1. zinc titanium nitride (No. 6), (0 1 0)-oriented surface: r2SCAN+rVV10 surface energy γ 1.81 J/m^2
2. TaBa$_{2}$Li$_{3}$N$_{4}$ (No. 15): r2SCAN ΔE(VB1–VB2) 0.00 eV
3. ErAu (Pm-3m), (110) surface, ending in ErAu over ErAu: r2SCAN surface energy γ 1.13 J/m^2
4. manganese(II) hydrogen sulfate (No. 14): r2SCAN+U Curie–Weiss temperature -12 K
5. BeSe (111)A covered by hexagonal C (0001), lattice match 2: r2SCAN+rVV10 shortest interatomic distance across the interface 3.47 Å, interface dipole potential -0.271 eV
6. Na2NiH4 (I4/mmm): LDA formation energy -0.35 eV per atom
7. SnAu$_{4}$La$_{2}$Ge$_{3}$ (No. 115): r2SCAN volume 21.9 Å^3/atom
8. Mo$_{6}$W$_{3}$V$_{2}$Ta (No. 65): r2SCAN D(E$_{F}$) 0.41 per eV per atom
9. CrB4 (Pnnm), (001) surface, 7.1 Å film: BEEF-vdW electronic density of states near the Fermi level (within about 0.2 eV) 0.341 states/eV per atom, degree of spin polarisation around E$_{F}$ -13.92 %, largest on-site spin moment 0.918 μB
10. Sn$_{2}$PbO$_{6}$ (No. 136): G0W0@r2SCAN calculated direct–fundamental quasiparticle gap difference (G₀W₀, electron–hole interaction neglected) 0.00 eV
11. Sc3Cu2Ag3 (P-62m): r2SCAN Bader volume averaged over Sc sites 11.4 Å^3, Bader volume averaged over Cu sites 19.4 Å^3, Bader volume averaged over Ag sites 23.6 Å^3
12. NbS2Br2 (C2/m), interstitial H: the study of a defect in HSE06 (with r2SCAN+rVV10's lattice and size correction) E$_{C}$ − E$_{D}$ (HSE06) 1.58 eV, E$_{A}$ − E$_{VBM}$ of the defect (HSE06) 1.03 eV, deepest defect level from the nearest band edge (HSE06) 1.03 eV, formation energy of interstitial H⁺ at the valence band maximum (HSE06, relative to H$_{2}$ gas) 1.20 eV
13. SnZnRb$_{2}$Te$_{4}$ (No. 121): r2SCAN min. optical phonon freq. at Γ (imag. as negative) 47.62 cm⁻¹
14. SnCuCa (No. 44): r2SCAN compression modulus 61 GPa
15. GaZnNi$_{4}$Hf$_{2}$ (No. 164): PBEsol electronic density of states near the Fermi level (within about 0.4 eV) 0.594 states/eV per atom
16. AlFe$_{2}$ (No. 164): r2SCAN (remark: metallic, and in good metals electrons carry most of the heat) PBEsol Wiedemann-Franz electronic thermal conductivity κ$_{el}$ at 300 K 92 W/(m·K), ratio of bulk modulus to shear modulus 1.87, compressional wave velocity 6.53 km s⁻¹, transverse sound velocity 3.65 km s⁻¹, average acoustic velocity 4.06 km s⁻¹, T$_{Debye}$ 523 K, κ$_{min}$ 1.4 W/(m·K)
17. Zn$_{5}$Ag$_{3}$ (No. 65): r2SCAN 11 component of the elastic stiffness tensor in Voigt notation 105 GPa, 12 component of the elastic stiffness tensor in Voigt notation 103 GPa, 13 component of the elastic stiffness tensor in Voigt notation 101 GPa, 22 component of the elastic stiffness tensor in Voigt notation 123 GPa, 23 component of the elastic stiffness tensor in Voigt notation 87.5 GPa, 33 component of the elastic stiffness tensor in Voigt notation 124 GPa
18. RaHfAs$_{2}$O$_{8}$ (No. 12): r2SCAN EFG tensor eigenvalue V$_{zz}$ for As -6.74 ×10²¹ V/m², asymmetry parameter η of the As EFG tensor 0.03, magnitude of e²qQ/h at the As site 50.7 MHz, highest pure quadrupole resonance frequency of arsenic 25.4 MHz
19. Cu$_{2}$RuMgY$_{4}$ (No. 166): r2SCAN D(E$_{F}$) 0.70 per eV per atom
20. copper hydrogen phosphate (No. 148), at 300 K: r2SCAN lattice thermal conductivity including grain-boundary scattering (100 nm grains) 2.0 W/(m·K), C$_{V}$ per unit volume 2.12 MJ/(m³ K)
21. PdLaBr (No. 164): r2SCAN+rVV10 EFG tensor eigenvalue V$_{zz}$ for La -0.76 ×10²¹ V/m², asymmetry parameter η of the La EFG tensor 0.00, magnitude of e²qQ/h at the La site 3.79 MHz, highest pure quadrupole resonance frequency of lanthanum 0.812 MHz, EFG tensor eigenvalue V$_{zz}$ for Br -2.25 ×10²¹ V/m², asymmetry parameter η of the Br EFG tensor 0.00
22. Pt$_{7}$Co$_{5}$ (No. 8): r2SCAN D(E$_{F}$) 0.61 per eV per atom
23. InAg$_{3}$Mg$_{2}$ (No. 164): r2SCAN (remark: metallic, and in good metals electrons carry most of the heat) ratio of bulk modulus to shear modulus 2.59, compressional wave velocity 3.99 km s⁻¹, transverse sound velocity 2.02 km s⁻¹, average acoustic velocity 2.26 km s⁻¹, T$_{Debye}$ 254 K, κ$_{min}$ 0.64 W/(m·K)
24. PtGa2Al8 (C2/m): r2SCAN volume-specific absorption cross-section σ$_{abs}$/V of a small sphere in H₂O (400–700 nm) 7.0 μm²/μm³, volume-specific absorption cross-section σ$_{abs}$/V of a small sphere in H₂O (700–1350 nm) 2.1 μm²/μm³